Formula; Symmetry; System; experimental value; Method; Remark; Result
Ge2 O8 Sc1 Ta1; I4̄m2; -; -; DFT-r2SCAN; signs depend on the cell's orientation; "ions' part of the Pockels coefficient (r51) -1.89 pm/V; ions' part of the Pockels coefficient (r13) -0.68 pm/V"
Ac1 Ba1 N4 Np1; I4mm; -; -; r²SCAN shifted to the HSE06 gap; -; "refractive index at long wavelengths 2.94; electronic permittivity 8.62; refractive index at 589 nm 3.52; birefringence at long wavelengths 0.024; birefringence at 589 nm 0.396; onset of direct absorption at 1 per μm 1.70 eV"
K2 Pd1 S2; Immm; at a temperature of 600 K; -; DFT-r2SCAN; -; "frequency below which heat is carried in 100 nm grains (50%) 72 cm-1; frequency below which heat is carried in 100 nm grains (90%) 149 cm-1"
Mo6Ni6C; Fd-3m; -; -; DFT-r2SCAN; -; "field gradient Vzz (Mo) 4.92 ×10²¹ V/m²; field gradient's asymmetry (Mo) 0.04; quadrupole coupling size (Mo) 2.62 MHz; highest NQR line (Mo) 0.785 MHz; field gradient Vzz (C) 0.00 ×10²¹ V/m²"
Cr₃Si (trichromium silicide); Fm3̄m; -; Cr3Si (Pm-3n): Poisson's ratio 0.286; optB86b-vdW; -; "elastic constant C12 179.3 GPa; elastic constant C44 124.8 GPa; largest spin moment on one atom 0.631 μB; Poisson's ratio (Hill average) 0.320; longitudinal speed of sound in a polycrystal 7.014 km/s; transverse speed of sound in a polycrystal 3.608 km/s"
Pd9 Sc1 Te2; P4/mmm; -; -; DFT-r2SCAN; -; formation energy -0.40 eV/atom
La2MgZnTe5; Cmc21; Mn on Mg's site; -; r²SCAN+rVV10 with HSE06 band edges; -; unpaired electrons (charge 0) 5
Co2ClF3; C2/m; -; -; r²SCAN+U+rVV10; -; volume 14.2 Å³/atom